Computed values

CrAsS4 [C2/m] by HSE06 → calculated band gap 0.63 eV
intermetallic NaMgBi [F-43m] by PBEsol → lowest optical phonon at the zone centre (negative if imaginary) 160.5 cm⁻¹